Computed values

## In2Ga3AlAs6 (P3m1)
SevenNet-0+D3(BJ) (machine-learned potential) results
unit-cell volume (12 atoms): 296.4 Å³
volume per atom: 24.70 Å³

## Zr3HfCN3 (Amm2)
GGA-PBEsol results
unit-cell volume (Z = 2): 190.9 Å³

## In2CS (P3m1)
MACE-MPA-0 (machine-learned potential) results
unit-cell volume (4 atoms): 83.97 Å³

## SrZn2InGa (I4mm)
GGA-PBEsol results
unit-cell volume (10 atoms): 215.1 Å³

## Ba4NpZr3O12 (Im-3m)
r2SCAN meta-GGA results
unit-cell volume (Z = 2): 619.6 Å³

## GeSi2O6 (C222)
PET-OMAD-S (machine-learned potential) results
unit-cell volume (18 atoms): 264.0 Å³

## LaRhIn5 (P4/mmm)
GGA-PBEsol results
unit-cell volume (Z = 1): 164.3 Å³

## Bi2O2Se (I4/mmm)
revPBE+D3 results
unit-cell volume: 182.5 Å³
number of atoms in the cell: 10

## PbMgCdO4 (Imma)
r2SCAN+rVV10 results
unit-cell volume: 372.4 Å³
number of atoms in the cell: 28

## PdCuNiSn (Pmn21)
MACE-MPA-0 (machine-learned potential) results
unit-cell volume (8 atoms): 116.3 Å³
volume per atom: 14.54 Å³

## Ho4IrAl (F-43m)
r2SCAN meta-GGA results
unit-cell volume: 2390 Å³
number of formula units Z: 16

## MgZnO2 (Cm)
MACE-MPA-0+D3(BJ) (machine-learned potential) results
unit-cell volume: 191.5 Å³
number of formula units Z: 4

## SrGeN2O8 (C2/m)
HSE06 hybrid DFT results
unit-cell volume (24 atoms): 256.2 Å³

## Hf2SnS3Te3 (P3m1)
DFT-LDA results
unit-cell volume: 222.3 Å³
number of atoms in the cell: 9

## AgScSnO4 (I-4)
HSE06 hybrid DFT results
unit-cell volume (Z = 2): 255.9 Å³

## TiNbO3(PO4) (Pc)
r2SCAN meta-GGA results
unit-cell volume (Z = 2): 228.2 Å³
volume per atom: 11.41 Å³